Simulation summary

| crystal | space group | method | result |
|---|---|---|---|
| orthorhombic HfTi3Se8 (hafnium titanium selenide) | Cmmm, no. 65 | PBEsol | conventional cell volume 491.5 Å³; number of formula units Z 2 |
| Mg2NiAu4 | I4/mmm | r2SCAN | unit cell volume 242.5 Å³; number of atoms in the cell 14 |
| MgSc2ZrO6 | R3 | SCAN | conventional cell volume (hexagonal axes) 348.7 Å³; number of formula units Z 3 |
| trigonal LiBSe2 | P3m1, no. 156 | PET-MAD-S 1.6 (machine-learned potential) | unit cell volume 73.48 Å³; number of formula units Z 1 |